When CaHg2O3 in C2/c, no. 15 is calculated with r2SCAN, the net magnetic moment is 0.0 μB per atom.